{"compound": "SrN3F", "space_group": "P21/m", "method": "DFT (r2SCAN)", "unit cell volume [Å³]": 144.2, "number of formula units Z": 2}
{"compound": "BaSi2", "space_group": "R-3m", "method": "DFT (PBEsol)", "unit cell volume (hexagonal axes) [Å³]": 238.3, "number of formula units Z": 3}
{"compound": "SrLa2Rh9", "space_group": "R-3m", "method": "DFT (r2SCAN)", "unit cell volume (hexagonal axes) [Å³]": 652.0, "number of atoms in the cell": 36, "volume per atom [Å³]": 18.11}
{"compound": "HfGe2O6", "space_group": "C2/c", "method": "hybrid DFT (HSE06)", "unit cell volume (Z = 4) [Å³]": 508.7}
{"compound": "Sc4Au4CuAg3", "space_group": "I4mm", "method": "r²SCAN+SOC", "unit cell volume (Z = 2) [Å³]": 429.3}
{"compound": "ordered Mg0.2Zn0.8S0.2Se0.8", "space_group": "I-4m2", "method": "vdW-DF3-opt2", "unit cell volume [Å³]": 455.9, "number of atoms in the cell": 20, "volume per atom [Å³]": 22.79}
{"compound": "Cu4Si2TeSe5", "space_group": "Cm", "method": "DFT (PBEsol)", "unit cell volume [Å³]": 506.7, "number of formula units Z": 2}
{"compound": "KLuO2", "space_group": "P63/mmc", "method": "DFT (PBEsol)", "unit cell volume (8 atoms) [Å³]": 119.7}
{"compound": "Sc2NbVO7", "space_group": "Cm", "method": "hybrid DFT (HSE06)", "unit cell volume (22 atoms) [Å³]": 297.0}
{"compound": "Ti3Co3SiGe2", "space_group": "P-62m", "method": "revPBE", "unit cell volume (Z = 1) [Å³]": 123.3}
{"compound": "KFe3O6·2H2O", "space_group": "P1", "method": "DFT (r2SCAN)", "unit cell volume (16 atoms) [Å³]": 157.9}
{"compound": "InGa2N3", "space_group": "Imm2", "method": "LAK", "unit cell volume (12 atoms) [Å³]": 157.6, "volume per atom [Å³]": 13.13}